Simulation summary

AM05 gives CaPd3B in P4mm, no. 99 an atomic volume of 15.2 Å^3/atom.

HSE06 predicts that La5PTe5 in C2/m, no. 12 has a computed electronic band gap Eg with SOC included of 0.00 eV.